{"formula": "D022 VNi3", "sg": "I4/mmm", "xc": "r²SCAN", "ε′(633 nm)": 12, "imaginary part of the dielectric function at 633 nm": 64}
{"formula": "MgIr2Al", "sg": "Fm-3m", "xc": "r²SCAN", "ε′(633 nm)": 2.8, "imaginary part of the dielectric function at 633 nm": 11}
{"formula": "Ca2MgGa2", "sg": "C2/m", "xc": "r²SCAN", "ε′(633 nm)": -8.5, "imaginary part of the dielectric function at 633 nm": 17}
{"formula": "Fe4RhPd", "sg": "F-43m", "xc": "r²SCAN", "ε′(633 nm)": 1.9, "imaginary part of the dielectric function at 633 nm": 26}
{"formula": "orthorhombic TaCoB3", "sg": "Cmcm", "xc": "r²SCAN", "ε′(633 nm)": 2.8, "imaginary part of the dielectric function at 633 nm": 28}
{"formula": "Ti2Nb3B6", "sg": "Cmmm", "xc": "r²SCAN", "ε′(633 nm)": 2.8, "imaginary part of the dielectric function at 633 nm": 19}
{"formula": "Heusler LuPd2In", "sg": "Fm-3m", "xc": "r²SCAN", "ε′(633 nm)": -9.3, "imaginary part of the dielectric function at 633 nm": 5.7}
{"formula": "tetragonal NbO2", "sg": "I41/amd", "xc": "r²SCAN", "ε′(633 nm)": 0.62, "imaginary part of the dielectric function at 633 nm": 5.4}